Simulation summary

With r2SCAN meta-GGA, we obtain for La2PtCuAu in #11 a unit cell volume of 237.6 Å³ and a number of formula units Z of 2.